Simulation summary

Bi2FeO6 [P21/m] by r2SCAN => unit cell volume (18 atoms) 251.1 Å³
PbZrO₃ [P2₁/m] by MACE-MPA-0 (machine-learned potential) => unit cell volume 145.5 Å³, number of atoms in the cell 10
Ce8CN3Cl4 [R-3m] by r2SCAN => unit cell volume (hexagonal axes) 1004 Å³, number of formula units Z 3
PtAl3 [P4/mmm] by PBE => unit cell volume (Z = 1) 62.82 Å³
Cu₂Sb₂O₂SSe [P4mm] by LDA => unit cell volume (Z = 1) 122.6 Å³
Cr₃Si [Pm3̄n] by HSE12s+SOC => unit cell volume 86.83 Å³, number of formula units Z 2
lacunar spinel GaMo₄S₈ [F4̄3m] by HSEsol => unit cell volume 898.0 Å³, number of atoms in the cell 52
MgZnSe₂ [P3m1] by PBEsol => unit cell volume 96.77 Å³, number of formula units Z 1, volume per atom 24.19 Å³